formula & symmetry & functional & result \\
\hline
La4Sb3As & Cmmm & r2SCAN+rVV10 & formation energy relative to the convex hull 20 meV/atom; atomisation energy per atom 5.12 eV per atom; DOS(E$_F$) 0.07 per eV per atom; γ$_{band}$ 1.28 mJ/(mol K²); calculated density 6.18 g/cm^3; SOC-corrected formation energy -1.584 eV per atom \\
Pd9Cu2Zn & P4/mmm & r²SCAN & formation energy relative to the convex hull 19 meV/atom; atomisation energy per atom 4.00 eV per atom; DOS(E$_F$) 1.01 per eV per atom; γ$_{band}$ 28.7 mJ/(mol K²); calculated density 11.17 g/cm^3 \\
Zr6Os7Ga16 & Fm-3m & r²SCAN & formation energy relative to the convex hull 103 meV/atom; atomisation energy per atom 5.10 eV per atom; DOS(E$_F$) 0.41 per eV per atom; γ$_{band}$ 27.8 mJ/(mol K²); calculated density 10.54 g/cm^3; SOC-corrected formation energy -0.391 eV per atom \\
ZrCuAl & Imma & r²SCAN & formation energy relative to the convex hull 17 meV/atom; atomisation energy per atom 4.85 eV per atom; DOS(E$_F$) 0.51 per eV per atom; γ$_{band}$ 3.63 mJ/(mol K²); calculated density 6.20 g/cm^3 \\